First-principles data

r2SCAN+D3(BJ) run on ordered MoSe₀.₇₅Te₁.₂₅ (Pm, No. 6) finished: volume of the unit cell = 285.1 Å³, number of atoms in the cell = 12, volume per atom = 23.75 Å³
r²SCAN run on Cu1 Hg2 In1 S4 (I-4, No. 82) finished: volume of the unit cell (16 atoms) = 375.7 Å³
GGA-PBE run on InGaAlSb3 (Cm) finished: volume of the unit cell (Z = 2) = 385.2 Å³
r²SCAN run on Nb4CAs3 (P3m1) finished: volume of the unit cell = 257.2 Å³, number of atoms in the cell = 16
LDA run on Cs2MgH4 (I4/mmm) finished: volume of the unit cell = 246.5 Å³, number of formula units Z = 2
r2SCAN+rVV10 run on K2HgGeSe4 (I-42m) finished: volume of the unit cell (16 atoms) = 433.1 Å³
HSE run on K1 Na3 Nb4 O12 (Im-3m, No. 229) finished: volume of the unit cell = 490.3 Å³, number of formula units Z = 2
rVV10 run on Pb2ZrSnO6 (P4mm) finished: volume of the unit cell = 146.6 Å³, number of atoms in the cell = 10
r2SCAN+U run on Ba2 I1 Ni2 O12 Te1 (C2, No. 5) finished: volume of the unit cell (36 atoms) = 526.0 Å³
HSE run on Al2 Ir2 Ni1 Ti3 Zn1 (Amm2, No. 38) finished: volume of the unit cell = 261.2 Å³, number of formula units Z = 2, volume per atom = 14.51 Å³
GGA-PBEsol run on pyrite-type MnTe2 (Pa-3) finished: volume of the unit cell = 258.1 Å³, number of atoms in the cell = 12
HSE run on Lu2 Np1 O8 Pa1 (I-4m2, No. 119) finished: volume of the unit cell = 295.4 Å³, number of formula units Z = 2